Calculated properties

formula  symmetry  system  functional  remark  magnetization M [μB per atom]
PdAu2Fe4 intermetallic  Cmmm, No. 65  -  DFT-PBEsol  -  1.60
BaMnAs2O8  C2/m, No. 12  (100) facet, 8.1 Å thick  DFT (r2SCAN)  not the ground state  0.08
B21O24N5  R32, No. 155  -  hybrid DFT (HSE06)  -  0.00
Co4Pt2Cu intermetallic  R-3m, No. 166  (11-20) facet, 5.2 Å thick  DFT (r2SCAN)  -  1.21
Ba2Gd(BO3)2Cl  P21/m, No. 11  -  DFT (r2SCAN)  -  0.00
V2CrFe intermetallic  Fm-3m, No. 225  -  DFT (r2SCAN)  -  0.14
Lu2W3O12 (lutetium tungsten oxide)  Pba2, No. 32  -  r²SCANh  -  0.00
sillenite Bi12CrO20  -  -  r²SCAN+U  -  0.06
ThCo2Ga3 intermetallic  P6/mmm, No. 191  -  DFT (r2SCAN)  -  0.00
KVMoF6 (potassium vanadium molybdenum fluoride)  P312, No. 149  -  r²SCAN+U  -  0.00
HfCo5Al4 intermetallic  P4/mmm, No. 123  -  DFT (r2SCAN)  -  0.00
PrZrCl7 (praseodymium zirconium chloride)  P-1, No. 2  -  r²SCAN+rVV10  4f moments left out  0.00
CsCl-type NpAs  Pm-3m, No. 221  -  DFT (r2SCAN)  -  1.99
YAgTe2 (yttrium silver telluride)  P-421m, No. 113  -  DFT (r2SCAN)  -  0.00
KTl2TcI8 (potassium thallium technetium iodide)  P2/m, No. 10  -  r²SCAN+rVV10  -  0.00
PaCl4 (protactinium chloride)  I41/a, No. 88  -  r²SCAN+rVV10  -  0.20
Rb4CaCl6 (rubidium calcium chloride)  R-3c, No. 167  -  r²SCAN+rVV10  -  0.00
Ca2RuIrO6 (calcium ruthenium iridium oxide)  P21/c, No. 14  -  DFT (r2SCAN)  the magnetic order is undecided  0.30
CuC2S2O6F6  P-1, No. 2  -  r²SCAN+rVV10  -  0.00
MnCoAl2 intermetallic  I4/mmm, No. 139  -  DFT (r2SCAN)  the magnetic order is undecided  0.00
LiScMg2Cr4Si4  Pm, No. 6  -  DFT (r2SCAN)  -  1.25
AuIn2  Fm-3m  -  DFT (r2SCAN)  -  0.00
Ce8TiS17  C2/m  -  DFT (r2SCAN)  -  0.00
HoAuIn intermetallic  P-62m, No. 189  -  DFT-PBEsol  4f moments left out  0.00
mullite-type Bi2Fe4O9  -  -  RPBE  in its own antiferromagnetic order  0.00
RhPd3 intermetallic  Pmmn, No. 59  -  MS-PBEl  doubtful: the run may have ended in a false, metastable or unconverged electronic or spin state  0.00
Fe2O2(TeO3)  P-1, No. 2  -  r²SCAN+U  -  0.00
La2GdPb9 intermetallic  P-3m1, No. 164  -  DFT-PBEsol  -  0.56
As2TeS2  C2/c, No. 15  -  optB86b-vdW  -  0.00
K2EuF6  Immm  -  DFT (r2SCAN)  -  0.56
Li2NiFe2O5 (lithium nickel iron oxide)  C2/m, No. 12  -  r²SCAN+U  -  0.10
Hf2TaRe3 intermetallic  R-3m, No. 166  -  DFT (r2SCAN)  -  0.00